First-principles data

Crystal; Symmetry; System; Functional; Remark; Result
CaB3O5(OH); Pna21; -; r2SCAN; signs depend on the cell's orientation; "electro-optical coefficient r23 1.39 pm/V; electro-optical coefficient r42 1.05 pm/V; electro-optical coefficient r51 -0.62 pm/V; electro-optical coefficient r13 -0.41 pm/V; electro-optical coefficient r33 0.17 pm/V"
LaW2B6; Immm; -; r2SCAN; -; "unscreened Drude plasma frequency ħω_p 4.62 eV; smallest eigenvalue of the unscreened plasma frequency tensor 4.45 eV; ħω of the lowest plasmon 20.26 eV; Q_LSP (−ε′/ε″) at 633 nm 0.06; opaque-surface solar absorptance α_sol 43 %; VLT (10 nm film) 29 %"
Na2LiAg3Cl6; C2/m; -; r2SCAN; -; splitting of the top two valence bands 0.00 eV
Ag3TaS4; P-43m; electrons; r2SCAN with spin–orbit coupling; -; "thermoelectric power (TEP) at room temperature with doping of 1e+18 per cubic centimetre -482 μV K⁻¹; thermoelectric power (TEP) at room temperature with doping of 1e+19 per cubic centimetre -296 μV K⁻¹; thermoelectric power (TEP) at room temperature with doping of 1e+20 per cubic centimetre -173 μV K⁻¹; thermoelectric power (TEP) at room temperature with doping of 1e+21 per cubic centimetre -75 μV K⁻¹"
LiTl2CoF6; Immm; -; r2SCAN+U; -; average volume per atom 13.8 Å³ per atom
Ca5Ga2N4; Cmce; -; r2SCAN; -; "logarithmic volume derivative of the magnetic moment 0.60; incompressibility K 74.8 GPa"
Cs2C2O4; P21/c; -; r2SCAN; -; "electron effective mass in a direction tilted 4 degrees from the a axis 1.9 m_0; electron effective mass along b 6.0 m_0; electron effective mass at 4° from the normal to the ab plane 19 m_0"
Sr2Ti6O13(100) surface; C2/m; half a plane of O termination above Sr, from the bulk band edges; HSE06; -; surface ionization potential 3.62 eV
Fe7Sb10O18Cl8; P-1; -; r2SCAN+U+rVV10; -; incompressibility 35 GPa
Nb4SiC2P; P-6m2; -; r2SCAN; -; average volume per atom 13.8 Å³ per atom
SrTi(AsO4)2; P-3; -; r2SCAN; -; "2p orbital population per O atom (occupied states) 5.0; band center ε_2p − E_VBM of occupied O states -2.43 eV"
LiPbCeBr6; P-31c; -; r2SCAN+U; -; "hull distance 32 meV atom⁻¹; volumetric mass density 4.63 g/cm3"
Ti3MoCo2Si3(010) surface; Amm2; 5.4 Å slab; PBEsol+SOC; -; "mean density of states in a window of roughly ±0.2 eV centred on EF 0.939 states/eV per atom; maximum spin magnetic moment on a single atom 0.631 μ_B; largest magnitude of the atomic orbital moment μL 0.046 μ_B"
Ag2HgSiS4; Pmn21; -; r2SCAN; -; "me*[100] 0.19 m_0; me*[001] 0.22 m_0; electron effective mass along b 0.27 m_0"
BaCdO2; P3121; -; CAM-B3LYP; -; incompressibility 78 GPa
Y2CoRhZn; Imm2; -; r2SCAN; -; "logarithmic volume derivative of the magnetic moment 2.32; incompressibility K 94.6 GPa"